Q: What does r²SCAN give for La2AgSn8 [P4/mmm]?
A: The electronic DOS at the Fermi energy is 0.48 per eV per atom.

Task: estimate the r²SCAN result for Hf4In2CP [P-3m1].
Answer: electronic DOS at the Fermi energy 0.38 per eV per atom

Task: estimate the r²SCAN result for the Au-Zn compound Au6Zn [P4/mmm].
Answer: electronic DOS at the Fermi energy 0.25 per eV per atom

Task: estimate the r²SCAN result for Ba4CaZn5 [P4/mmm].
Answer: electronic DOS at the Fermi energy 0.73 per eV per atom

Task: estimate the r²SCAN result for silver tantalum sulfide (AgTa4S8) [P6_3/mmc].
Answer: electronic DOS at the Fermi energy 0.40 per eV per atom

Q: What does r²SCAN+rVV10 give for scandium telluride (Sc3Te4) [C2/m]?
A: The electronic DOS at the Fermi energy is 0.33 per eV per atom.

Q: What does r²SCAN give for the Mg-In-Sn compound Mg8In3Sn2 [Cmmm]?
A: The electronic DOS at the Fermi energy is 0.25 per eV per atom.

Q: What does r²SCAN give for the Mg-V-Rh compound MgVRh2 [Fm-3m]?
A: The electronic DOS at the Fermi energy is 0.70 per eV per atom.

Q: What does r²SCAN give for CaAg2Zn2 [I4/mmm]?
A: The electronic DOS at the Fermi energy is 0.43 per eV per atom.

Q: What does r²SCAN give for Zr3Fe [Immm]?
A: The electronic DOS at the Fermi energy is 0.85 per eV per atom.

Task: estimate the r²SCAN result for the Y-Ni compound YNi12 [I4/mmm].
Answer: electronic DOS at the Fermi energy 1.47 per eV per atom

Q: What does r²SCAN give for Hf4PtZn3 [Pmm2]?
A: The electronic DOS at the Fermi energy is 0.68 per eV per atom.

Q: What does r²SCAN give for the Ni-Pd-Pt compound Ni2Pd5Pt2 [C2/m]?
A: The electronic DOS at the Fermi energy is 1.05 per eV per atom.

Task: estimate the r²SCAN result for the Ti-Ta-Ni-Pt compound TiTaNiPt [P4mm].
Answer: electronic DOS at the Fermi energy 0.53 per eV per atom

Task: estimate the r²SCAN result for Zr2AsN [P63/mmc].
Answer: electronic DOS at the Fermi energy 0.17 per eV per atom

Q: What does r²SCAN give for rhodium iridium oxide (RhIrO4) [Cmmm]?
A: The electronic DOS at the Fermi energy is 0.45 per eV per atom.